According to TASK, Al2CuAuO4 (P-6m2) has a calculated band gap Eg of 1.73 eV.

According to optPBE-vdW, ordered Hg0.6Zn0.4S (R3m) (+1% biaxial strain parallel to (11-20)) has an atomic volume of 24.7 Å^3/atom.

At the DFT-r2SCAN level, BaIrGa2 (Cmcm) shows a shear modulus μ of 27.6 GPa, a Young's modulus of 72.7 GPa, a Poisson's ratio (μ) of 0.32, a density of 8.35 g/cc, an incompressibility K of 63.4 GPa and a universal anisotropy factor AU of 1.4.

According to r2SCAN + spin-orbit coupling, holes in HgCdTe2 (I-42d) (remark: The undoped crystal's own electrons and holes change the coefficient by 10 μV/K or more up to 10¹⁸ per cm³ at 300 K, up to 10¹⁹ at 600 K and up to 10¹⁹ at 900 K, and the second set's often at heavier doping and lower temperature too. Those values, of which some even have their sign reversed, hang on the gap, and on giving electrons and holes the same relaxation time. r2SCAN usually makes a gap too narrow. HSE06 gives these bands a gap of 0.48 eV) has a (PF/τ)_max (300 K) of 4.8 ×10¹⁰ W/(m K² s), a (PF/τ)_max (600 K) of 14 ×10¹⁰ W/(m K² s) and a (PF/τ)_max (900 K) of 29 ×10¹⁰ W/(m K² s).

At the r2SCAN + spin-orbit coupling level, ZnAg2GeSe4 (I-4) (remark: The undoped crystal's own electrons and holes change the coefficient by 10 μV/K or more up to 10¹⁹ per cm³ at 900 K, and the second set's often at heavier doping and lower temperature too. Those values, of which some even have their sign reversed, hang on the gap, and on giving electrons and holes the same relaxation time. r2SCAN usually makes a gap too narrow. HSE06 gives these bands a gap of 1.23 eV) shows an intrinsic Seebeck coefficient at 600 K of -398 uV/K and an intrinsic Seebeck coefficient at 900 K of -276 uV/K.

According to derived from HSE06, and from the study of self-trapping (r2SCAN, with the carrier's self-interaction removed), with any spin-orbit correction, sodium pentafluoroorthotellurate (P1) has a calculated Eg (incl. any SOC shift) − STH level depth of 1.79 eV.

According to DFT (LDA), La substituting for Zr (8-fold site) in Zr3GeO8 (I-42m) (1 in 12) (remark: doubtful: it includes the strain energy of another functional's geometry) has an energy of substitution of 3.59 eV.

At the r2SCAN+D3(BJ) level, VN2S6 (R3) (+1.5% biaxial strain parallel to (0001)) shows a lowest zone-centre optic mode frequency (negative when imaginary) of 123.7 cm^-1.

At the DFT-HSE06 level, Zn2Ir2La (I4/mmm) shows an atomic volume of 18.7 Å^3/atom.

According to DFT-r2SCAN, SmMnSi2 (Cmcm) has a density of 6.05 g/cc, an energy above the lowest-energy combination of other phases of -11 meV per atom and a density of states at the Fermi level of 0.28 per eV per atom.

According to r2SCAN+rVV10 with HSE06 band edges, oxygen replacing sulfur in stibnite diantimony trisulfide (Pnma) (growth environment most conducive to this defect, lattice site 4c (0.2, 0.25, 0.31)) (remark: further charges may be stable) has a formation energy in the +4 charge state with the Fermi level at the valence band maximum of -0.36 eV, a formation energy in the +2 charge state with the Fermi level at the valence band maximum of 0.79 eV, a formation energy in the 0 charge state with the Fermi level at the valence band maximum of 0.54 eV, a formation energy in the -1 charge state with the Fermi level at the valence band maximum of 2.52 eV and a formation energy in the -2 charge state with the Fermi level at the valence band maximum of 3.72 eV.

At the r2SCAN + spin-orbit coupling level, W6Fe6C (Fd-3m) shows an orbital contribution to the C magnetic moment with spins oriented along the a axis of 0.002 Bohr magnetons.

At the DFT-r2SCAN level, Al3Ga8La3 (Immm) shows a shortest Ga–Ga bond length of 2.62 Å, a shortest Ga–Al bond length of 2.64 Å and a shortest La–Ga bond length of 3.18 Å.

According to r2SCAN+rVV10, R-3c Ga2O3(01-12) on Pmc21 InGaN2(010) [wurtzite (10-10)] has an interface separation energy of 1.53 J/m², a shortest nearest-neighbour distance across the interface of 1.96 Å and an interface dipole (ID) of 0.21 eV.

At the r2SCAN+rVV10 level, Na2Al2Sb3 (P21/c) shows an energy above the hull (EAH) of 1 meV per atom, a cohesive energy of 2.98 eV atom⁻¹, a density of 3.97 g/cc and a formation energy E_f calculated with spin–orbit coupling (SOC) of -0.386 eV atom⁻¹.

At the DFT-r2SCAN level, Pa3B2C4 (Immm) shows an atomic volume of 12.9 Å^3/atom.

At the r2SCAN+U level, GaZrMoO6 (P42nm) shows a per-axis rms displacement of Ga atoms from equilibrium at 298 K of 0.068 Å, a per-axis rms displacement of Zr atoms from equilibrium at 298 K of 0.075 Å, a per-axis rms displacement of Mo atoms from equilibrium at 298 K of 0.060 Å and a per-axis rms displacement of O atoms from equilibrium at 298 K of 0.075 Å.

At the DFT-r2SCAN level, Al2GaP3 (Cc) shows a largest electro-optic tensor element rij of 1.21 pm/V, a largest product of the cubed refractive index and the Pockels coefficient of 27.2 pm/V and a largest electro-optic n³r normalised to the permittivity along the field of 2.69 pm/V.

According to DFT-r2SCAN, MoCo2Rh (Cmcm) has an atomic volume of 12.5 Å^3/atom.

At the DFT (LDA) level, Nb2VS2Se4 (P3m1) (remark: doubtful: it includes the strain energy of another functional's geometry) shows a formation enthalpy of -0.88 eV atom⁻¹.

According to r2SCAN+rVV10, C12H14AgN7O3 (C2/c) has a calculated lowest direct bandgap of 2.26 eV.

At the r2SCAN+rVV10 level, Ag2TmErTe4 (Cmm2) shows a conduction-band effective mass of 0.52 mₑ.

According to r2SCAN+U+rVV10, CuMn5O12 (C2/m) has a density of 4.71 g/cc.

At the r2SCAN+U level, Ca2Mn2O7 (P-1) shows an asymptotic Curie temperature of 38 K.